Computed values

Q: What does TPSS give for Fr2AsCl5 (I4mm)?
A: The volume of the unit cell (16 atoms) is 632.1 Å³ and the volume per atom is 39.50 Å³.

Q: What does DFT (LDA) give for Ge2BiSbTe5 (R3m)?
A: The volume of the unit cell (hexagonal axes) is 803.7 Å³ and the number of formula units Z is 3.

Q: What does DFT (LDA) give for CoSiC (F-43m)?
A: The volume of the unit cell (Z = 4) is 119.7 Å³.

Q: What does rev-vdW-DF2 give for VMo3STe7 (P3m1)?
A: The volume of the unit cell is 290.3 Å³ and the number of formula units Z is 1.

Q: What does r²SCAN+rVV10 give for AgCuAl2Te4 (I-4)?
A: The volume of the unit cell is 457.3 Å³ and the number of atoms in the cell is 16.

Q: What does vdW-DF give for CoN (F-43m)?
A: The volume of the unit cell (Z = 4) is 80.63 Å³ and the volume per atom is 10.08 Å³.

Task: estimate the PBE+D3(BJ) result for LiYF2I2 (R3m).
Answer: volume of the unit cell (hexagonal axes, 18 atoms) 452.2 Å³

Q: What does DFT (LDA) give for InGa3S4 (P3m1)?
A: The volume of the unit cell is 173.7 Å³, the number of atoms in the cell is 8 and the volume per atom is 21.71 Å³.